DFT results

Within anisotropic Eliashberg theory in r2SCAN, D022 Al₃Nb is found to have an anisotropic Migdal–Eliashberg critical temperature T_c calculated with r²SCAN of 0.0 K. Experiment gives Al3Nb (tI8 (Al3Ti type), I4/mmm) a superconducting temperature of 0.64 K.
Within anisotropic Eliashberg theory in r2SCAN, ZrSi2-type Ge₂Hf is found to have an anisotropic Migdal–Eliashberg critical temperature T_c calculated with r²SCAN of 0.0 K. Measurements on it find a superconducting temperature of 2.2 K.
Ag₄Mg (#87) was studied in anisotropic Eliashberg theory in r2SCAN, where its anisotropic Migdal–Eliashberg critical temperature T_c calculated with r²SCAN equals 0.0 K.